Simulation summary

Q: What does r2SCAN with HSE06 band edges give for Al_{Ti} in CaTiTeO6 (P312) (in the growth environment that most promotes this defect)?
A: The E_f(q = -1, EF = E_VBM) is 2.86 eV.

Task: estimate the r2SCAN with HSE06 band edges result for O_{i} in CaAs2O6 (P-31m) (in the growth environment that most promotes this defect) (remark: further charges may be stable).
Answer: E_f(q = +1, EF = E_VBM) 1.61 eV, E_f(q = 0, EF = E_VBM) 3.33 eV and E_f(q = -1, EF = E_VBM) 8.28 eV

Task: estimate the r2SCAN with HSE06 band edges result for N_{O} in tetragonal SrSnO3 (Wyckoff 4a (0, 0, 0.25), at the chemical potential limit that most favors the defect).
Answer: E_f(q = +3, EF = E_VBM) -0.34 eV, E_f(q = +2, EF = E_VBM) 0.57 eV, E_f(q = +1, EF = E_VBM) 1.64 eV, E_f(q = 0, EF = E_VBM) 3.00 eV and E_f(q = -1, EF = E_VBM) 5.31 eV

Q: What does r2SCAN+rVV10 with HSE06 band edges give for Al on Sn's site in Mg2SnSiAs4 (I-4) (in the growth that favours it most)?
A: The E_f(q = +1, EF = E_VBM) is 1.46 eV, the E_f(q = 0, EF = E_VBM) is 1.22 eV and the E_f(q = -1, EF = E_VBM) is 1.26 eV.

Q: What does r2SCAN with HSE06 band edges give for Mg_{i} in majindeite (Mg2Mo3O8) (in the growth environment that most promotes this defect) (remark: further charges may be stable)?
A: The E_f(q = +2, EF = E_VBM) is -2.30 eV.

Q: What does r2SCAN with HSE06 band edges give for Ta on Y's site in YAG (Y3Al5O12) (Ia-3d) (in the growth that favours it most)?
A: The E_f(q = +2, EF = E_VBM) is -6.15 eV, the E_f(q = +1, EF = E_VBM) is -2.59 eV, the E_f(q = 0, EF = E_VBM) is 2.40 eV, the E_f(q = -1, EF = E_VBM) is 8.49 eV and the E_f(q = -2, EF = E_VBM) is 15.65 eV.

Q: What does r2SCAN with HSE06 band edges give for I_{Se} in RuMo2Se4 (P-1) (Wyckoff 2i, x = 0.28, y = 0.79, z = 0.78, growth conditions giving the defect its lowest formation energy)?
A: The E_f(q = +1, EF = E_VBM) is 0.30 eV and the E_f(q = 0, EF = E_VBM) is 1.18 eV.

Task: estimate the r2SCAN with HSE06 band edges result for Va_{Ta} in Ta2FePtSn2 (I-42d) (in the growth environment that most promotes this defect).
Answer: E_f(q = 0, EF = E_VBM) 3.03 eV, E_f(q = -1, EF = E_VBM) 3.54 eV, E_f(q = -2, EF = E_VBM) 3.79 eV and E_f(q = -3, EF = E_VBM) 4.19 eV

Task: estimate the r2SCAN+rVV10 with HSE06 band edges result for F on Te's site in BaCaTe4 (P4/nbm) (in the growth that favours it most).
Answer: E_f(q = -1, EF = E_VBM) 1.40 eV

Task: estimate the r2SCAN with HSE06 band edges result for Mn_{Hf} in Hf3O3N2 (Cm) (Wyckoff 2a (0.73, 0, 0.88), at the chemical potential limit that most favors the defect).
Answer: E_f(q = 0, EF = E_VBM) 2.69 eV, E_f(q = -1, EF = E_VBM) 4.41 eV, E_f(q = -2, EF = E_VBM) 7.05 eV and E_f(q = -3, EF = E_VBM) 12.08 eV

Q: What does r2SCAN with HSE06 band edges give for K_{Ba} in ordered Ba0.75Sr0.25O (Cmmm) (Wyckoff 2a (0, 0, 0), at the chemical potential limit that most favors the defect) (remark: further charges may be stable)?
A: The E_f(q = +1, EF = E_VBM) is 1.01 eV.

Q: What does r2SCAN with HSE06 band edges give for F_{O} in cubic HfV2O7 (Pa-3) (24d site (0.06, 0.7, 0.41), growth conditions most favorable to the defect) (remark: further charges may be stable)?
A: The E_f(q = +1, EF = E_VBM) is -2.36 eV, the E_f(q = 0, EF = E_VBM) is 0.81 eV and the E_f(q = -1, EF = E_VBM) is 5.88 eV.

Task: estimate the r2SCAN with HSE06 band edges result for H_{i} in clinopyroxene CaMgSi2O6 (in the growth environment that most promotes this defect).
Answer: E_f(q = +1, EF = E_VBM) -2.03 eV, E_f(q = 0, EF = E_VBM) 3.59 eV and E_f(q = -1, EF = E_VBM) 7.43 eV

Task: estimate the r2SCAN with HSE06 band edges result for Ti_{Ta} in CsTaB2O6 (Pmn2_1) (in the growth environment that most promotes this defect) (remark: further charges may be stable).
Answer: E_f(q = +1, EF = E_VBM) 0.58 eV, E_f(q = 0, EF = E_VBM) 1.75 eV, E_f(q = -1, EF = E_VBM) 3.12 eV and E_f(q = -2, EF = E_VBM) 8.10 eV

Q: What does r2SCAN with HSE06 band edges give for N_{O} in BaCu2O2 (I4_1/amd) (in the growth environment that most promotes this defect)?
A: The E_f(q = +1, EF = E_VBM) is 3.30 eV, the E_f(q = 0, EF = E_VBM) is 3.17 eV and the E_f(q = -1, EF = E_VBM) is 4.66 eV.

Q: What does r2SCAN+rVV10 with HSE06 band edges give for N_{Te} in t-Te (in the growth environment that most promotes this defect)?
A: The E_f(q = +1, EF = E_VBM) is 3.98 eV, the E_f(q = 0, EF = E_VBM) is 3.85 eV and the E_f(q = -1, EF = E_VBM) is 3.85 eV.